Formula, Space group, Theory, Result
CsLi2BiBr6, R-3, DFT (PBEsol), "unit cell volume (hexagonal axes, 30 atoms) 1073 Å³"
tetragonal TiTa4C5, I4/m, DFT (r2SCAN), unit cell volume 218.6 Å³; number of atoms in the cell 20